Calculated properties

crystal  functional  remark  result
PtTe/GaN(000-1) interface  r2SCAN with HSE06 band edges  this method failed its lab check  Φ<sub>Bn</sub> 1.61 eV; Φ<sub>Bp</sub> 1.54 eV
Ca<sub>3</sub>W/HfSiO<sub>4</sub>  r2SCAN with HSE06 band edges  a learned potential made the glass; doubtful  Φ<sub>Bp</sub> 5.25 eV